First-principles data

Al7As4Sb3 in No. 160 by GGA-PBEsol => unit cell volume (hexagonal axes) 1070 Å³, number of formula units Z 3, volume per atom 25.47 Å³
Sc2CI2 in No. 164 by r2SCAN+rVV10 => unit cell volume (5 atoms) 115.6 Å³, volume per atom 23.13 Å³
SnHf3S8 in No. 10 by rVV10 => unit cell volume (12 atoms) 277.2 Å³, volume per atom 23.10 Å³
PNO2F6 in C2/m by HSE06+D3 => unit cell volume 243.3 Å³, number of formula units Z 2, volume per atom 12.17 Å³